According to r²SCAN+U, TaMnLaSrO6 (#7) has a rms displacement at 298 K (Mn, a) of 0.075 Å, a rms displacement at 298 K (Mn, b) of 0.075 Å, a rms displacement at 298 K (Mn, c) of 0.073 Å, a rms displacement at 298 K (Ta, a) of 0.060 Å, a rms displacement at 298 K (Ta, b) of 0.061 Å and a rms displacement at 298 K (Ta, c) of 0.060 Å.